Simulation summary

FeGa3 (P42/mnm) was studied in B3LYP, where its volume of the conventional unit cell equals 259.8 Å³ and its number of formula units Z equals 4.

NbS (P-6m2) was studied in r2SCAN, where its conventional cell volume equals 31.26 Å³ and its number of atoms in the cell equals 2.

Within PBE0, InTlCs2F6 (Fm-3m) is found to have a unit cell volume of 871.2 Å³ and a number of atoms in the cell of 40.

Within r2SCAN, Mo2V (C2/m) is found to have a volume of the conventional unit cell (Z = 4) of 177.4 Å³.

La6SbBr8 (R-3) was studied in r2SCAN+rVV10, where its unit cell volume (hexagonal axes, 45 atoms) equals 1467 Å³.

Mg2PbSnTe4 (Pmm2) was studied in r2SCAN, where its volume of the conventional unit cell (Z = 1) equals 242.0 Å³.

Within r2SCAN, Pd5O2F6 (P-42m) is found to have a unit cell volume (Z = 1) of 178.1 Å³.

Within SG4, Sn6Ge2Te5Se3 (Immm) is found to have a unit cell volume of 881.5 Å³ and a number of atoms in the cell of 32.

W (Fm-3m) was studied in EAM (force field), where its cell volume V (4 atoms) equals 70.05 Å³ and its volume per atom equals 17.51 Å³.

γ-TaON was studied in r2SCAN, where its volume of the conventional unit cell (Z = 8) equals 322.6 Å³.

ZnSr2O3 (C2/c) was studied in PET-OMat-S (machine-learned potential), where its unit-cell volume (48 atoms) equals 754.9 Å³.

Zn6Si2NF (Fm-3m) was studied in PET-MAD-S 1.6 (machine-learned potential), where its conventional cell volume (40 atoms) equals 593.2 Å³.

Within r2SCAN, Zn2PdNiRh2Ca4 (Cm) is found to have a conventional cell volume (20 atoms) of 401.1 Å³ and a volume per atom of 20.06 Å³.

Within r2SCAN, tetragonal Cu3AsS4 is found to have a unit-cell volume of 289.6 Å³ and a number of formula units Z of 2.

Within r2SCAN, K3Si3B2O10Br (C2) is found to have a cell volume V of 541.5 Å³ and a number of atoms in the cell of 38.

Within r2SCAN, Y3In5 (Cmcm) is found to have a unit cell volume of 825.0 Å³ and a number of formula units Z of 4.

Within r2SCAN, Au3Pd12Mo (P4/mmm) is found to have a volume of the conventional unit cell of 245.9 Å³, a number of atoms in the cell of 16 and a volume per atom of 15.37 Å³.

Within PBE, Ga2Al3YN6 (Pmm2) is found to have a cell volume V of 121.3 Å³ and a number of formula units Z of 1.

InAl3Ti2N6 (P1) was studied in PBEsol, where its volume of the conventional unit cell equals 140.8 Å³ and its number of atoms in the cell equals 12.

Within LAK, AgScSSe (R3m) is found to have a volume of the conventional unit cell (hexagonal axes) of 281.5 Å³, a number of atoms in the cell of 12 and a volume per atom of 23.46 Å³.

AlGaOs (P4/nmm) was studied in r2SCAN+rVV10, where its unit cell volume equals 83.04 Å³ and its number of formula units Z equals 2.

c-BP was studied in PBEsol, where its conventional cell volume equals 92.50 Å³, its number of atoms in the cell equals 8 and its volume per atom equals 11.56 Å³.

Within PBEsol, VZrNb16 (C2/m) is found to have a unit cell volume (Z = 2) of 627.7 Å³.

Nb2O3 (R-3) was studied in r2SCAN, where its unit cell volume (hexagonal axes, 60 atoms) equals 819.0 Å³.

Within PBEsol, cubic NiP2 (Pa-3) is found to have a unit-cell volume (Z = 4) of 157.3 Å³ and a volume per atom of 13.11 Å³.

In5Lu5Te8Se2 (R-3m) was studied in r2SCAN, where its unit-cell volume (hexagonal axes) equals 1919 Å³ and its number of formula units Z equals 3.

Within MACE-MPA-0+D3(BJ) (machine-learned potential), PtRb2 (Fm-3m) is found to have a conventional cell volume (Z = 4) of 501.5 Å³ and a volume per atom of 41.79 Å³.

Within r2SCAN+D3(BJ), TiS2 (P6_3/mmc) is found to have a conventional cell volume (Z = 2) of 115.4 Å³ and a volume per atom of 19.23 Å³.

Within r2SCAN+rVV10, Mg18LuLiSe16S4 (P3m1) is found to have a unit-cell volume (Z = 1) of 802.0 Å³.

InSc4BN6 (Cm) was studied in PET-OMAD-S (machine-learned potential), where its unit-cell volume (Z = 2) equals 269.1 Å³.

Within EAM (force field), NiPt3Fe2 (C2/m) is found to have a cell volume V of 153.1 Å³, a number of formula units Z of 2 and a volume per atom of 12.76 Å³.

Within LDA, HfC (P3m1) is found to have a unit cell volume of 80.73 Å³ and a number of formula units Z of 3.